Formula  Space group  Method  Result
CuV3(PO4)4  Pm  r2SCAN+U  bulk-to-shear modulus ratio 1.22; longitudinal sound velocity 5.77 km s⁻¹; transverse elastic wave velocity vt 3.61 km s⁻¹; average sound velocity 3.97 km s⁻¹; Debye temp. 525 K; minimum lattice thermal conductivity 1.4 W/m·K
SrPd2SbAs  P4/nmm  r2SCAN  Poisson ratio (ν) 0.38; ρ_calc 7.58 g cm⁻³; B 89.0 GPa